DFT results

r2SCAN+rVV10 run on MnN2Cl2 in C2/m finished: E_form = -1.01 eV atom⁻¹
r²SCAN run on HoPmCe2N4 in P2/m finished: E_form = -1.77 eV atom⁻¹
HSE06 run on VInCa2O6 in P2_1/c finished: high-frequency dielectric constant = 5.00, refractive index (RI) = 2.24, birefringence magnitude = 0.032, reflectance in the transparent region below the gap = 0.146, electronic polarizability α_e = 16.0 Å³ per formula unit
r²SCAN run on TiSiAs in P4/nmm finished: electronic density of states at the Fermi level N(E_F) = 0.35 per eV per atom
r²SCAN run on Ti2MoB4C in R-3m, interstitial H (remark: in a cell of 48 atoms) finished: binding energy of an extra hydrogen atom to the host lattice = -1.60 eV, relaxation volume of one H interstitial = 2.1 Å3
LDA run on In4Cu2Au in C2/m, (100) facet, thickness t = 10.7 Å finished: work function φ = 4.28 eV
r²SCAN run on UBeCsN3 in P2_1/m finished: number of 2p electrons per nitrogen atom in filled states = 3.9, band center ε_2p − E_VBM of occupied N states = -2.03 eV
HSE06 run on KCr5O8 in C2/m finished: maximum absolute local magnetic moment on Cr (atomic-sphere integration) = 2.44 μ_B
r2SCAN+rVV10 run on Co2MnGe (111) [Fm-3m]/YSF (0001) [P6_3/mmc] stack (remark: this method failed a lab check: work of separation) finished: W_sep = 1.01 J/m²
r²SCAN run on AuPd7 in Fm-3m finished: shear modulus G = 53.5 GPa, Young's modulus = 146 GPa, Poisson's ratio ν = 0.36, D_calc = 12.8 g cm⁻³, B = 179 GPa, universal elastic anisotropy (A_U) = 1.1
r²SCAN run on FeOsSi4 in Cmce finished: E_form = -0.36 eV atom⁻¹
r²SCAN run on Ga3Ni2Eu in Cmcm finished: (ρλ)_max (worst transport axis) = 23.5 ×10⁻¹⁶ Ω m²
HSE06 run on cubic LiI, (110) facet, thickness t = 6.3 Å finished: surface electron affinity χ = 2.02 eV [experiment: LiI (Fm-3m): surface electron affinity 1.4 eV]
r2SCAN+rVV10 run on PdO2 in R-3m finished: B_0 = 85 GPa
r2SCAN+U run on Gd2CuSe4O12 in P2_1/c finished: mean net atomic charge of Gd from Bader analysis = 2.30 e, mean net atomic charge of Cu from Bader analysis = 1.22 e, mean net atomic charge of Se from Bader analysis = 2.08 e, mean net atomic charge of O from Bader analysis = -1.18 e
HSE06 run on Sn2NiAgPd in P3m1 (remark: without LO-TO splitting) finished: highest Γ-point phonon frequency = 204 1/cm